Computed values

Calculations on Sc2RuZn3 (space group R-3m) with r2SCAN yield a mean Bader basin volume V_Bader of Sc of 11.8 Å^3, a mean Bader basin volume V_Bader of Ru of 23.5 Å^3 and a mean Bader basin volume V_Bader of Zn of 16.6 Å^3.
With r2SCAN, we obtain for Y2AlGe2 (space group #71) a g(E_F) of 0.50 per eV per atom.
With r2SCAN, we obtain for Ag2CrF8 (space group #2) a G-modulus of 18.8 GPa, a Young's modulus of 51.4 GPa, a Poisson's ratio of 0.37, a D_calc of 4.99 g/cm3, an inverse volume compressibility of 60.5 GPa and a universal anisotropy index A^U of 6.2.
Calculations on La2Pt3GeSi4 (space group #115) with r2SCAN yield a size of the Ge NMR quadrupolar coupling C_Q of 73.6 MHz and a maximum germanium nuclear quadrupole resonance (NQR) frequency of 12.3 MHz.
Calculations on Mg2NbRh5B2 (space group #127) with r2SCAN yield a wavelength of the dip in reflectivity of 570 nm and a dip reflectance of 47 %.
With r2SCAN, we obtain for Ba11Os4O24 (space group #88) an effective hole mass parallel to the ab plane of 23 m_0 and a c-axis hole mass m_h,c of 16 m_0.
Calculations on amorphous Si9Ge7Te62Se22 with r2SCAN+rVV10 (remark: a learned potential made the glass; this method failed its lab check; its conductivities tend to be low) yield a thermal conductivity at room temperature from Allen-Feldman theory of 0.122 W/(m K) and a thermal diffusivity κ/(ρc) at room temperature of 0.107 mm²/s.
Calculations on AgMg2InS4 (space group #31) with G0W0@r2SCAN yield a fast impact-ionisation onset E_onset (electrons, G0W0) of 8.18 eV, a G0W0 onset of fast hole-initiated impact ionisation of 11.8 eV, a hot-electron lifetime 15 eV above the conduction band edge (G0W0) of 0.68 fs and a calculated E_g (G0W0, as used in the ionization rates) of 3.33 eV.
With r2SCAN, we obtain for In4Sn3O12 (space group #1) (T/K = 300) a size of cubic forces relative to harmonic forces in per cent for classical thermal motion of 14, a four-phonon scattering as a percentage of all scattering of heat-carrying phonons of 20 and a wave-like tunneling share of κ_L in percent of 19.
Experimentally, ZrPt (Cmcm) has a formation enthalpy of -190 kJ/mol, or -0.99 eV/atom. With rev-vdW-DF2, we obtain for ZrPt (space group Cmcm) a formation energy of -1.1 eV atom⁻¹.
Calculations on Ni3O4 (space group #65) (T/K = 300) with r2SCAN+U yield a phonon frequency below which 50% of the heat is carried of 97 cm-1 and a phonon frequency below which 90% of the heat is carried of 254 cm-1.
With r2SCAN, we obtain for Gd2O3 (space group R-3c) an average self-force constant of Gd of 224 N/m and an average self-force constant of O of 141 N/m.